## IrScO₄ (P2₁/c)
HSE06 results
theoretical minimum direct energy gap: 1.32 eV